Computed values

Formula  Symmetry  Functional  Result
Sc-Pd-Ga-Sn compound Sc₃Pd₂GaSn₃  #174  r2SCAN meta-GGA  conventional cell volume 180.7 Å³; number of formula units Z 1
IrO₂ (iridium oxide)  #205  r2SCAN meta-GGA  conventional cell volume (Z = 4) 117.8 Å³; volume per atom 9.817 Å³
LiFe₂P₂ (lithium iron phosphide)  #69  SevenNet-0 (machine-learned potential)  conventional cell volume 255.6 Å³; number of formula units Z 4; volume per atom 12.78 Å³
AgSi₂As₃  #44  HSE06+D3  conventional cell volume (12 atoms) 255.6 Å³; volume per atom 21.30 Å³
Li2S  P63/mmc  r2SCAN meta-GGA  conventional cell volume 84.84 Å³; number of atoms in the cell 6
GaIn₂AlN₄ (gallium indium aluminum nitride)  #82  DFT-LDA  conventional cell volume 203.7 Å³; number of formula units Z 2
CdZn₃Se₄ (cadmium zinc selenide)  #215  r2SCAN meta-GGA  conventional cell volume 193.1 Å³; number of formula units Z 1
rhombohedral Bi2Te3  R-3m  DFT-LDA  conventional cell volume (hexagonal axes, 15 atoms) 490.8 Å³
Ca-Pt-Zn compound CaPt₂Zn₄  #136  DFT (PBEsol)  conventional cell volume 233.0 Å³; number of atoms in the cell 14
La₂Ge₂Br  #141  r2SCAN+rVV10  conventional cell volume (Z = 4) 572.6 Å³; volume per atom 28.63 Å³
RbNaSe  P4/nmm  GAM  conventional cell volume (Z = 2) 198.2 Å³
CsTlF2  C2/m  HSE06 hybrid DFT  conventional cell volume 422.1 Å³; number of formula units Z 4
BiBa₂At  #166  r2SCAN+rVV10  conventional cell volume (hexagonal axes) 570.2 Å³; number of atoms in the cell 12
Y₃Si₂ (yttrium silicide)  #166  HSE06+D3(BJ)  conventional cell volume (hexagonal axes) 420.2 Å³; number of atoms in the cell 15
Sr-Pt-Au compound SrPt₂Au₃  #191  r2SCAN meta-GGA  conventional cell volume (Z = 1) 121.4 Å³
Ca2Ga(CN2)2N  P21/m  r2SCAN meta-GGA  conventional cell volume 554.4 Å³; number of atoms in the cell 40
BeZnTe2  P-4m2  OFR2  conventional cell volume 100.1 Å³; number of formula units Z 1; volume per atom 25.02 Å³
HfTi₃V₂N₆ (hafnium titanium vanadium nitride)  #25  GFN1-xTB (tight binding)  conventional cell volume 103.0 Å³; number of formula units Z 1
Ru-Ag-Ga compound Ru₄AgGa₅  #123  r2SCAN meta-GGA  conventional cell volume 140.6 Å³; number of atoms in the cell 10; volume per atom 14.06 Å³
KCoCl3  P63/mmc  MACE-MPA-0 (machine-learned potential)  conventional cell volume 252.8 Å³; number of atoms in the cell 10
B2 MgPd  -  DFT-LDA  conventional cell volume (Z = 1) 30.10 Å³
SnGeC10  P3m1  GFN1-xTB (tight binding)  conventional cell volume 103.0 Å³; number of formula units Z 1
PdAuIn₄Sb₄ (palladium gold indium antimonide)  #21  DFT (PBEsol)  conventional cell volume (Z = 2) 486.8 Å³
ordered Cd₀.₂₅Hg₀.₇₅S  #160  PET-OMAD-S+D3(BJ) (machine-learned potential)  conventional cell volume (hexagonal axes, 24 atoms) 586.1 Å³